First-principles data

Calculations on BaAg3Sb2 (space group C2/m) with r²SCAN+rVV10 yield a resistivity times mean free path along worst axis of 140 ×10⁻¹⁶ Ω m².

Calculations on SrCoIrAs2 (space group I-4m2) with DFT-r2SCAN yield a resistivity times mean free path along worst axis of 30.6 ×10⁻¹⁶ Ω m².

Calculations on LaGa3 (space group P63/mmc) with DFT-r2SCAN yield a resistivity times mean free path along worst axis of 37.2 ×10⁻¹⁶ Ω m².

With DFT-r2SCAN, we obtain for Pd7SnAs2Te2 (space group I4/mmm) a resistivity times mean free path along worst axis of 138 ×10⁻¹⁶ Ω m².